compound & space group & theory & bulk modulus B [GPa] \\
\hline
ordered K$_{0.5}$Rb$_{0.5}$NaS & P4mm, #99 & PET-OMAD-S+D3(BJ) (machine-learned potential) & 28 \\
ordered CaGa$_{0.75}$Al$_{0.25}$ & Pmm2, #25 & r2SCAN & 37 \\
ZnPdMg & Amm2, #38 & PET-MAD-S 1.6 (machine-learned potential) & 90 \\
G-La$_{2}$Si$_{2}$O$_{7}$ & P2$_{1}$/c, #14 & r2SCAN & 88 \\